r²SCAN+U run on Mg2FeO3 (magnesium iron oxide) [Cm, No. 8] finished: energy offset ΔE to the next same-spin valence band = 0.00 eV
r2SCAN run on MoTe2O7 [P2_1/c, No. 14], absolute temperature 300 K finished: third- to second-order force ratio F_3/F_2 in percent at classical thermal displacements = 14, Γ_4ph as a percentage of Γ_total for heat-carrying phonons = 12, off-diagonal contribution to lattice thermal conductivity in percent = 24